Simulation summary

r2SCAN+rVV10 run on BaKSb (space group F-43m) finished: density = 3.60 g/cm³, energy above competing phases = 67 meV/atom, cohesive energy = 2.94 eV/atom
r2SCAN+rVV10 run on AuCs₃O (space group P6₃/mmc) finished: density = 5.71 g/cm³, energy above competing phases = -16 meV/atom, cohesive energy = 2.67 eV/atom
r2SCAN run on gamma-CMo (space group P-6m2) finished: density = 8.67 g/cm³, energy above competing phases = -60 meV/atom, cohesive energy = 6.78 eV/atom, states at Fermi level = 0.19 per eV per atom [observed: density 8.65 g/cm³ (γ, hexagonal)]
PBE run on LaY3O6 (space group R3) finished: density = 5.40 g/cm³, energy above competing phases = 55 meV/atom, cohesive energy = 7.04 eV/atom
r2SCAN+rVV10 run on F₄NbO₃Ta (space group P2₁) finished: density = 5.74 g/cm³, cohesive energy = 6.22 eV/atom
PBEsol run on TaV2B6 (space group R-3m) finished: density = 7.806 g/cm³, mean distance to the nearest neighbour = 1.932 Å, lattice constant a = 5.235 Å, lattice constant c = 9.349 Å, mean distance from Ta to its 12 nearest neighbours = 2.345 Å, mean distance from V to its 12 nearest neighbours = 2.337 Å
r2SCAN run on Au5Sn (space group R32) finished: density = 16.60 g/cm³, energy above competing phases = 35 meV/atom, cohesive energy = 3.40 eV/atom, states at Fermi level = 0.28 per eV per atom [observed: density 16300 kg/m³ (ζ')]
r2SCAN+rVV10 run on O₅TeW (space group Cc) finished: density = 6.78 g/cm³, energy above competing phases = 48 meV/atom, cohesive energy = 5.36 eV/atom
r2SCAN+rVV10 run on As₂BaCuZn (space group I-4m2) finished: density = 6.44 g/cm³, energy above competing phases = 41 meV/atom, cohesive energy = 3.53 eV/atom, states at Fermi level = 0.38 per eV per atom
r2SCAN run on AlFe₅Ti₃V (space group R-3m) finished: density = 6.84 g/cm³, energy above competing phases = 21 meV/atom, cohesive energy = 4.80 eV/atom, states at Fermi level = 0.10 per eV per atom
r2SCAN run on AlCs₂F₆K (space group R-3m) finished: density = 3.98 g/cm³, energy above competing phases = 40 meV/atom, cohesive energy = 4.53 eV/atom
r2SCAN run on GeRu₂V (space group Fm-3m) finished: density = 10.10 g/cm³, cohesive energy = 5.71 eV/atom, states at Fermi level = 0.65 per eV per atom
r2SCAN run on Fe₂MnNi₄Sb₄ (space group P-42m) finished: density = 7.54 g/cm³, cohesive energy = 3.90 eV/atom, states at Fermi level = 0.249 per eV per atom
PBE run on AlPS (space group P2₁3) finished: density = 2.89 g/cm³, energy above competing phases = 143 meV/atom, cohesive energy = 3.91 eV/atom
r2SCAN run on Hg₂Se₃Zn (space group P3m1) finished: density = 7.144 g/cm³, mean distance to the nearest neighbour = 2.563 Å, lattice constant a = 4.239 Å, lattice constant c = 10.51 Å, mean distance from the Se site to its 4 nearest neighbours = 2.610 Å
PBE run on CsNb₃O₁₀Pb₂ (space group P4/mmm) finished: density = 6.58 g/cm³, energy above competing phases = 10 meV/atom, cohesive energy = 5.94 eV/atom
r2SCAN run on CoIn₈Y₂ (space group P4/mmm) finished: density = 7.61 g/cm³, energy above competing phases = -1 meV/atom, cohesive energy = 3.31 eV/atom, states at Fermi level = 0.39 per eV per atom
r2SCAN+U run on Al₃Li₅O₁₀V₂ (space group C2/m) finished: density = 3.79 g/cm³, energy above competing phases = 22 meV/atom
PBE run on KBiTi2O6 (space group I4mm) finished: density = 5.18 g/cm³, energy above competing phases = 16 meV/atom, cohesive energy = 5.70 eV/atom [observed: K0.5Bi0.5TiO3 (alloy, tetragonal, P4mm): density 5.77 g/cm³ (ceramic, 298 K, X-ray density, powder XRD Rietveld)]
r2SCAN+rVV10 run on half-Heusler NbRuSb (space group F-43m) finished: density = 9.04 g/cm³, cohesive energy = 5.94 eV/atom
r2SCAN run on MgZrS2 (space group P63/mmc) finished: density = 4.21 g/cm³, energy above competing phases = 75 meV/atom, cohesive energy = 5.02 eV/atom
PBE run on SnTi₂ (space group P6₃/mmc) finished: density = 6.45 g/cm³, energy above competing phases = 2 meV/atom, cohesive energy = 4.91 eV/atom, states at Fermi level = 0.34 per eV per atom
r2SCAN run on Hg₃La₁₁N₅ (space group Amm2) finished: density = 7.64 g/cm³, cohesive energy = 4.61 eV/atom, states at Fermi level = 0.68 per eV per atom
PBEsol run on defect chalcopyrite HgGa2Te4 (space group I-4) finished: density = 6.440 g/cm³, mean distance to the nearest neighbour = 2.661 Å, lattice constant a = 6.095 Å, lattice constant c = 11.80 Å, mean distance from the Te site to its 3 nearest neighbours = 2.699 Å [observed: density 6.42 g/cm³ (direct experimental density, not x-ray), a = 6.025 Å (tetragonal defect chalcopyrite type)]